Within PET-OMAD-S (machine-learned potential), a neutral missing Cu atom (v_Cu) (16-fold site) in Cu5Sn (#216) (copper-rich, 24 atoms/cell) is found to have a ΔE_f of 0.5 eV.